* Sr2HgGe (space group Fm-3m): r²SCAN volume of the conventional unit cell (Z = 4) 475.5 Å³
* CaSnSiO5 (space group C2/c): vdW-DF2 volume of the conventional unit cell (32 atoms) 418.2 Å³
* CuAu-ordered GaAlAs2 (space group P-4m2): LDA volume of the conventional unit cell 89.44 Å³, number of formula units Z 1
* Os1 Rh1 S5 Y1 (space group #12): r2SCAN+rVV10 volume of the conventional unit cell (Z = 20) 2725 Å³
* Li1 Nb2 O8 V1 (space group #59): PBE+U volume of the conventional unit cell (24 atoms) 321.4 Å³
* Cl2 Na4 O1 (space group #139): SevenNet-l3i5 (machine-learned potential) volume of the conventional unit cell (Z = 2) 288.2 Å³, volume per atom 20.59 Å³
* RhHg2 (space group P4/mmm): r2SCAN+rVV10 volume of the conventional unit cell (3 atoms) 62.79 Å³, volume per atom 20.93 Å³
* Hg2 Mg1 S3 (space group #36): HSE06 volume of the conventional unit cell 595.1 Å³, number of atoms in the cell 24
* H5 P3 Si2 (space group #146): r²SCAN volume of the conventional unit cell (hexagonal axes) 1175 Å³, number of formula units Z 6, volume per atom 19.59 Å³
* osbornite (titanium nitride): MACE-MPA-0 (machine-learned potential) volume of the conventional unit cell 76.22 Å³, number of formula units Z 4
* Ag1 Sb1 Se1 (space group #14): r²SCAN volume of the conventional unit cell (Z = 4) 305.8 Å³, volume per atom 25.48 Å³
* Al1 As1 Cd1 Se1 (space group #160): LDA volume of the conventional unit cell (hexagonal axes, Z = 3) 294.9 Å³
* AuAg3 (space group Pmm2): r²SCAN volume of the conventional unit cell (Z = 1) 69.62 Å³
* rock-salt barium telluride (space group #225): r2SCAN+rVV10 volume of the conventional unit cell 346.6 Å³, number of atoms in the cell 8
* 2H-molybdenum ditelluride: rVV10 volume of the conventional unit cell 159.4 Å³, number of formula units Z 2, volume per atom 26.57 Å³
* Al1 Fe3 Ge1 Si1 (space group #99): r²SCAN volume of the conventional unit cell 66.01 Å³, number of formula units Z 1
* GdAsO4 (gadolinium arsenate) (space group #141): r²SCAN volume of the conventional unit cell (24 atoms) 326.7 Å³
* HfGeO4 (hafnium germanate) (space group #65): SevenNet-0 (machine-learned potential) volume of the conventional unit cell 134.4 Å³, number of atoms in the cell 12, volume per atom 11.20 Å³
* K1 O6 Sc1 Zr2 (space group #25): PBE volume of the conventional unit cell 148.6 Å³, number of formula units Z 1, volume per atom 14.86 Å³
* Mo2 Nb1 Se4 Te2 (space group #156): r2SCAN+rVV10 volume of the conventional unit cell (Z = 1) 209.3 Å³
* Sn(TeO3)2 (space group P-3): PBE volume of the conventional unit cell (Z = 1) 182.3 Å³
* Ca2 O7 S2 (space group #2): r²SCAN volume of the conventional unit cell (22 atoms) 287.1 Å³, volume per atom 13.05 Å³
* In2 Mn1 V1 (space group #99): r²SCAN volume of the conventional unit cell (4 atoms) 75.32 Å³, volume per atom 18.83 Å³
* Ca2 In2 S5 (space group #164): r2SCAN+rVV10 volume of the conventional unit cell 224.3 Å³, number of atoms in the cell 9